DFT results

tetragonal Ho2PbPd2 in No. 127
functional: r²SCAN
resistivity temperature coefficient α at room temperature: 0.34 % per K
ρ(77 K): 5.9 μΩ-cm
8 nm wire resistivity at room temperature along the best of three axes: 24 μΩ-cm
electronic mean free path λ at room temperature weighted by contribution to the current: 6.4 nm
Drude relaxation time at room temperature: 9.3 fs
electronic thermal conductivity from the Wiedemann–Franz law at room temperature: 27 W m-1 K-1

1T-S2V
functional: r2SCAN+rVV10
pressure derivative of the highest mode frequency: 5.2 cm-1/GPa
mode Grüneisen parameter γ(ω_max): 0.47
γ_min for phonon modes with ω ≥ 50 cm-1: 0.47
elastic bulk modulus: 35 GPa